formula	space group	theory	result	experiment
KAc2CuSe4	Cmcm	r²SCAN+rVV10	density 5.91 g/cm³; cohesive energy 4.73 eV/atom	-
NdRh2Ge2	I4/mmm	PBE	density 8.94 g/cm³; energy above competing phases -55 meV/atom; states at Fermi level 0.59 per eV per atom	-
Be2Mo3N4	P-3m1	PBE	density 7.50 g/cm³; energy above competing phases 144 meV/atom; cohesive energy 5.76 eV/atom; states at Fermi level 0.38 per eV per atom	-
AlCuLi	P-62m	PBE	density 3.84 g/cm³; energy above competing phases 37 meV/atom; cohesive energy 3.03 eV/atom; states at Fermi level 0.29 per eV per atom	-
GdPbPt2	P63/mmc	r2SCAN	density 14.67 g/cm³; energy above competing phases 46 meV/atom; cohesive energy 5.37 eV/atom; states at Fermi level 0.49 per eV per atom	-
Ir2P3H9	R32	r2SCAN	density 5.12 g/cm³; energy above competing phases 123 meV/atom; cohesive energy 3.39 eV/atom	-
AsBa3La9Se15	R3	r²SCAN+rVV10	density 6.21 g/cm³; energy above competing phases -1 meV/atom; cohesive energy 5.50 eV/atom	-
Li5NbAl2	R-3m	r2SCAN	density 2.40 g/cm³; energy above competing phases 203 meV/atom; cohesive energy 2.66 eV/atom; states at Fermi level 0.25 per eV per atom	-
CaAuAs	F-43m	PBEsol	density 7.588 g/cm³; mean distance to the nearest neighbour 2.809 Å; lattice constant a 6.488 Å; mean distance from the As site to its 4 nearest neighbours 2.809 Å	-
Bi6SrTe	P4/mmm	r2SCAN	density 8.60 g/cm³; energy above competing phases 267 meV/atom; cohesive energy 2.46 eV/atom; states at Fermi level 0.41 per eV per atom	-
Br2Sb2Sn	R-3m	rev-vdW-DF2	density 5.04 g/cm³; energy above competing phases 66 meV/atom	-
vacancy-ordered double perovskite rubidium hexachlorozirconate	-	r2SCAN	density 2.979 g/cm³; mean distance to the nearest neighbour 2.723 Å; lattice constant a 10.19 Å; mean distance from the Zr site to its 6 nearest neighbours 2.471 Å	density 2.94 g/cm³ (298 K), a = 10.2 Å (K2PtCl6 type (J1_1))
PbAl2Te4	P4/nbm	r²SCAN+rVV10	density 5.72 g/cm³; energy above competing phases 15 meV/atom; cohesive energy 3.46 eV/atom	-
beryllium arsenide	P42/nmc	r²SCAN+rVV10	density 3.99 g/cm³; energy above competing phases -28 meV/atom; cohesive energy 3.73 eV/atom	-
B2 CeMg	-	PBE	density 4.76 g/cm³; energy above competing phases 88 meV/atom; cohesive energy 2.87 eV/atom; states at Fermi level 1.76 per eV per atom	-
B8 beryllium selenide	-	r2SCAN	density 4.92 g/cm³; energy above competing phases 565 meV/atom; cohesive energy 3.54 eV/atom	BeSe (F-43m): density 4.32 g/cm³, cohesive energy 725 kJ/mol (heats of formation)